Calculated properties

Compound; Space group; Method; Remark; Result
ordered Mg0.8Hg0.2Te; P6_3mc, No. 186; r²SCAN+rVV10; -; "volume of the conventional unit cell 674.0 Å³; number of atoms in the cell 20"
spinel magnesium orthogermanate; -; vdW-DF-C09; -; "volume of the conventional unit cell (Z = 8) 576.7 Å³; volume per atom 10.30 Å³"
La2YWN5; Fmmm, No. 69; r²SCAN+rVV10; -; volume of the conventional unit cell (Z = 8) 1074 Å³
WMo2B2; P4/mbm; r2SCAN meta-GGA; -; "volume of the conventional unit cell 114.1 Å³; number of formula units Z 2"
Sc4Zn3Sn; R-3m, No. 166; r2SCAN meta-GGA; -; "volume of the conventional unit cell (hexagonal axes, 24 atoms) 466.8 Å³; volume per atom 19.45 Å³"
Y2MoN2O2; P-6m2, No. 187; PET-OMat-S (machine-learned potential); -; "volume of the conventional unit cell 97.87 Å³; number of formula units Z 1; volume per atom 13.98 Å³"
In4TeSe2S; P3m1, No. 156; DFT-LDA; -; "volume of the conventional unit cell 225.6 Å³; number of formula units Z 1"
Al2AsPO8; I-4; DFT (PBEsol); -; "volume of the conventional unit cell 773.6 Å³; number of atoms in the cell 48"
ordered Hf0.75Zr0.25O2; I-42m, No. 121; revPBE; -; "volume of the conventional unit cell 278.8 Å³; number of atoms in the cell 24"
Y3Ru2Au; P4/mmm, No. 123; r2SCAN meta-GGA; -; "volume of the conventional unit cell 124.1 Å³; number of atoms in the cell 6; volume per atom 20.69 Å³"
ScCu4Zn2Al; R-3m, No. 166; r2SCAN meta-GGA; -; "volume of the conventional unit cell (hexagonal axes) 327.1 Å³; number of atoms in the cell 24"
MgLa2TiO6; R-3; MACE-MPA-0 (machine-learned potential); -; "volume of the conventional unit cell (hexagonal axes) 372.2 Å³; number of formula units Z 3"
Nb4Co3Ni5; Amm2, No. 38; DFT (PBEsol); -; "volume of the conventional unit cell 297.0 Å³; number of atoms in the cell 24"
ScIr3B; Pm-3m, No. 221; revTPSS; -; "volume of the conventional unit cell 68.95 Å³; number of atoms in the cell 5; volume per atom 13.79 Å³"
ordered In0.25Ga0.75N; Pmm2, No. 25; DFT (PBEsol); -; "volume of the conventional unit cell (8 atoms) 98.39 Å³; volume per atom 12.30 Å³"
Y2ScGaAlN5; Cm, No. 8; DFT (PBEsol); -; "volume of the conventional unit cell 234.5 Å³; number of atoms in the cell 20; volume per atom 11.72 Å³"
Zr3Ti3Ge2P; P-62m, No. 189; PET-OMat-S (machine-learned potential); -; "volume of the conventional unit cell 158.4 Å³; number of atoms in the cell 9; volume per atom 17.60 Å³"
TaMnRh2; P4/mmm; SevenNet-l3i5 (machine-learned potential); doubtful: it relaxed to a cell whose proportions differ from the given one's by over 8%; "volume of the conventional unit cell (12 atoms) 180.3 Å³; volume per atom 15.02 Å³"
Ba2PCl; R-3m, No. 166; PET-OMat-S (machine-learned potential); -; "volume of the conventional unit cell (hexagonal axes) 436.6 Å³; number of atoms in the cell 12"
AuAlAsI; R3m, No. 160; DFT (PBE); -; "volume of the conventional unit cell (hexagonal axes) 343.4 Å³; number of formula units Z 3; volume per atom 28.61 Å³"
ScAlN2; P3m1; PET-MAD-S 1.6 (machine-learned potential); -; "volume of the conventional unit cell 49.52 Å³; number of formula units Z 1; volume per atom 12.38 Å³"
K3Li3As2; R-3m, No. 166; r²SCAN+rVV10; -; "volume of the conventional unit cell (hexagonal axes) 668.9 Å³; number of formula units Z 3; volume per atom 27.87 Å³"
In2Ga2AlP5; Imm2; r2SCAN meta-GGA; -; "volume of the conventional unit cell 447.1 Å³; number of formula units Z 2"
Hf2ZrAuN; P4/mmm, No. 123; r2SCAN meta-GGA; -; volume of the conventional unit cell (Z = 1) 85.52 Å³
Cr6NiPt; Pm-3; r2SCAN meta-GGA; -; volume of the conventional unit cell (8 atoms) 105.0 Å³
C30H22Cl2N2O4Pt; P-1, No. 2; r²SCAN+rVV10; -; "volume of the conventional unit cell 655.8 Å³; number of atoms in the cell 61; volume per atom 10.75 Å³"
InAl2N3; I-4m2; revPBE; -; "volume of the conventional unit cell 149.5 Å³; number of atoms in the cell 12; volume per atom 12.46 Å³"
Ca3Pd4Bi2; C2/m, No. 12; r2SCAN meta-GGA; -; "volume of the conventional unit cell (Z = 2) 425.5 Å³; volume per atom 23.64 Å³"
AgCuIn2Se2Te2; C2, No. 5; r²SCAN0; -; volume of the conventional unit cell (16 atoms) 462.1 Å³
RhGa3; P42/mnm; RPBE; -; "volume of the conventional unit cell 293.6 Å³; number of formula units Z 4"
MoRh2Al3; P4/mmm, No. 123; r2SCAN meta-GGA; -; volume of the conventional unit cell (Z = 1) 83.05 Å³
hexagonal tantalum diboride; -; vdW-DF-cx; -; volume of the conventional unit cell (Z = 1) 27.39 Å³